Sc3Hf2TaRu6 (Cmmm) was studied in DFT (r2SCAN), where its cell volume V (Z = 2) equals 393.3 Å³.
Within PET-OMAD-S+D3(BJ) (machine-learned potential), MgBeSnPbP4 (I-4) is found to have a unit-cell volume (16 atoms) of 349.9 Å³ and a volume per atom of 21.87 Å³.
Within DFT (r2SCAN), rhombohedral CuCr2SnO6 (R3) is found to have a conventional cell volume (hexagonal axes) of 313.3 Å³ and a number of atoms in the cell of 30.
Within DFT (PBE), trigonal AlGa2B3N3P3 (P31m) is found to have a conventional cell volume of 142.7 Å³ and a number of formula units Z of 1.
monoclinic Sn2SeTe (Cm) was studied in rev-vdW-DF2, where its conventional cell volume equals 239.4 Å³ and its number of formula units Z equals 2.
Within hybrid DFT (HSE06), AlVO(PO4) (C2/c) is found to have a unit cell volume of 332.2 Å³ and a number of formula units Z of 4.
Within DFT (PBEsol), chalcopyrite LiInTe2 (I-42d) is found to have a unit cell volume of 518.8 Å³ and a number of atoms in the cell of 16.
Within hybrid DFT (HSE06), tetragonal ScPt3Ge (P4mm) is found to have a conventional cell volume of 90.29 Å³ and a number of formula units Z of 1.
MnCrF6 (P-1) was studied in DFT (r2SCAN), where its volume of the conventional unit cell equals 94.64 Å³ and its number of atoms in the cell equals 8.
Within DFT (PBE), TaMo (Cmmm) is found to have a cell volume V (4 atoms) of 67.58 Å³ and a volume per atom of 16.90 Å³.
Within EAM (force field), hexagonal TiAg2 (P6/mmm) is found to have a unit cell volume (Z = 1) of 53.31 Å³ and a volume per atom of 17.77 Å³.
Within PBE+D3, calcite-type CdCO3 is found to have a unit cell volume (hexagonal axes, 30 atoms) of 354.8 Å³ and a volume per atom of 11.83 Å³.